{"compound": "monoclinic Ti2V2N3 (titanium vanadium nitride)", "space_group": "C2/m", "method": "DFT-r2SCAN", "cell volume V [Å³]": 141.9, "number of formula units Z": 2}
{"compound": "2H-tungsten telluride", "method": "LDA+SOC", "cell volume V (Z = 2) [Å³]": 144.6, "volume per atom [Å³]": 24.10}